Calculated properties

Ni-Zn-Ga compound Ni7Zn2Ga3 (No. 69)
functional: r2SCAN
colour CIELAB (L*): 80
colour CIELAB (a*): 0.00
colour CIELAB (b*): 15
colour CIELAB (C*): 15

La-Co-Ga compound LaCoGa2 (No. 63)
functional: r2SCAN
field gradient Vzz (La): 6.96 ×10²¹ V/m²
field gradient's asymmetry (La): 0.70
quadrupole coupling size (La): 34.7 MHz
highest NQR line (La): 7.04 MHz
field gradient Vzz (Co): 7.20 ×10²¹ V/m²
field gradient's asymmetry (Co): 0.34

Y-Fe-Al compound Y2Fe5Al5 (No. 47)
functional: r2SCAN
bulk modulus: 102 GPa

Tl6MnCl8 (thallium manganese chloride) (No. 225)
functional: HSE06
theoretical least direct gap: 3.22 eV
theoretical band gap with spin-orbit coupling: 3.00 eV

Zr4Pd2N (zirconium palladium nitride) (No. 227)
functional: r2SCAN
interband ε2 (0.5 eV): 62
interband ε2 (0.75 eV): 50
interband ε2 (1 eV): 32
interband ε2 (1.25 eV): 30
interband ε2 (1.5 eV): 23
interband ε2 (2 eV): 15

Ni4Be5Si2 (nickel beryllium silicide) (No. 164), (11-20)-oriented surface, without spin polarization
functional: PBEsol
surface energy: 2.17 J/m²

P6_3/mmc MoS2(0001)/R-3m SrNiF6(11-20)
functional: r2SCAN+rVV10
work of separation: 0.35 J/m²
shortest distance across: 2.83 Å
interface dipole: -1.95 eV

In2Ag3Au3Sb2 (indium silver gold antimonide) (No. 11), m/n superlattice, m = 2, n = 2
functional: r2SCAN
density: 10.79 g/cm³
mean distance to the nearest neighbour: 2.833 Å
lattice constant a: 7.571 Å
lattice constant b: 5.817 Å
lattice constant c: 9.698 Å
β of the conventional cell: 90.45 °

P6_3/mmc Ti2AlN(0001)/I-42d AgGaS2(103)
functional: r2SCAN+rVV10
shortest distance across: 2.39 Å
interface dipole: -0.614 eV

AcScF6 (R-3), F vacancy
functional: HSE06
transition level above valence band (+1/0): 7.37 eV
transition level below conduction band (+1/0): 1.67 eV
transition level above valence band (0/-1): 8.31 eV
transition level below conduction band (0/-1): 0.73 eV

LuCu2InTe4 (I-4), temperature: 600, bands: hse06, carriers: holes, doping: 19
functional: AMSET without the carriers' screening of phonons (r2SCAN's bands fitted to HSE06's, with spin-orbit coupling)
mobility of holes at 600 K by AMSET: 12 cm²/(V s)
mobility of holes at 600 K by AMSET along the second-best axis: 11 cm²/(V s)
share of polar phonons in the pure crystal's scattering of holes at 600 K: 92 %
rate at which polar phonons scatter holes in the pure crystal at 600 K: 91.4 per ps
mobility with 10¹⁹ holes per cm³ at 600 K by AMSET: 10 cm²/(V s)
conductivity with 10¹⁹ holes per cm³ at 600 K by AMSET: 15 S/cm

ordered Mg0.2Hg0.8Se (No. 160), using the MgCd4Se5 cell parameters
functional: HSE06
theoretical smallest direct gap: 0.282 eV